V2Cr6Mn intermetallic in C2/m, No. 12
functional: r²SCAN
cell volume (18 atoms): 234.2 Å³

Ba2CdCrO6 in Fm-3m
functional: r2SCAN+U
unit cell volume (Z = 4): 544.8 Å³
volume per atom: 13.62 Å³

V2Na2MgBaO8 in P-3, No. 147
functional: r2SCAN+D3(BJ)-ATM
cell volume V (14 atoms): 184.0 Å³

Mg6As in R-3
functional: r²SCAN
volume of the conventional unit cell (hexagonal axes, 21 atoms): 449.6 Å³

thortveitite-type cadmium pyroarsenate
functional: r²SCAN
cell volume: 302.7 Å³
number of atoms in the cell: 22

Ni3Fe intermetallic in Fm-3m, No. 225
functional: SevenNet-l3i5 (machine-learned potential)
volume of the unit cell: 177.9 Å³
number of formula units Z: 4

zirconium lead boride Zr5Pb3B in P63/mcm, No. 193
functional: r²SCAN
unit-cell volume (18 atoms): 383.0 Å³

GeO2 (germanium dioxide) in I4/mmm, No. 139
functional: r²SCAN
cell volume: 511.0 Å³
number of formula units Z: 8
volume per atom: 21.29 Å³

Sn2SiGe7C10 in C2, No. 5
functional: GFN1-xTB (tight binding)
unit cell volume: 497.0 Å³
number of formula units Z: 2

Sn2(BO3)Br in P-3c1
functional: PBE
unit cell volume: 284.1 Å³
number of atoms in the cell: 14

Ga4B2Sb3P3 in P1, No. 1
functional: PET-MAD-S 1.6 (machine-learned potential)
unit cell volume: 244.0 Å³
number of formula units Z: 1

copper tungsten selenide Cu3WSe5 in P3, No. 143
functional: r2SCAN+rVV10
unit cell volume: 1461 Å³
number of atoms in the cell: 72
volume per atom: 20.29 Å³

Al2S3 (aluminum sulfide) in R-3c, No. 167
functional: PBE
unit-cell volume (hexagonal axes): 525.6 Å³
number of atoms in the cell: 30

AlBN2 in P-62m, No. 189
functional: r2SCAN+rVV10
unit cell volume: 132.9 Å³
number of atoms in the cell: 12

Ge5S4Se in Immm, No. 71
functional: PET-MAD-S 1.6 (machine-learned potential)
unit-cell volume: 408.3 Å³
number of formula units Z: 2

KInSn2S6 in C2/m
functional: r2SCAN+rVV10
volume of the unit cell: 550.6 Å³
number of atoms in the cell: 20